When GeSeSO₈ in #8 is calculated with r2SCAN+D3(BJ), the unit cell volume is 290.3 Å³, the number of atoms in the cell is 22 and the volume per atom is 13.20 Å³.
We ran DFT (LDA) on MgSiF₆ (magnesium hexafluorosilicate) in #123 and found that its unit cell volume is 103.1 Å³ and its number of atoms in the cell is 8.
When PmCu₃ in #194 is calculated with DFT (r2SCAN), the unit cell volume (8 atoms) is 139.9 Å³ and the volume per atom is 17.49 Å³.
When ZnBeTe₂ in #33 is calculated with r2SCAN+rVV10, the unit cell volume (Z = 4) is 401.3 Å³.
When Pd₅Ni₇ in #65 is calculated with EAM (force field), the unit cell volume is 307.1 Å³, the number of atoms in the cell is 24 and the volume per atom is 12.80 Å³.
When Fr₃InCl₆ in #167 is calculated with r2SCAN+rVV10, the unit cell volume (hexagonal axes) is 2332 Å³ and the number of formula units Z is 6.
When Ta2VCo2Ru in C2/m is calculated with MACE-MPA-0 (machine-learned potential), the unit cell volume is 168.2 Å³ and the number of atoms in the cell is 12.
When BaPdF₅ in #71 is calculated with DFT (r2SCAN), the unit cell volume is 263.3 Å³, the number of formula units Z is 2 and the volume per atom is 18.81 Å³.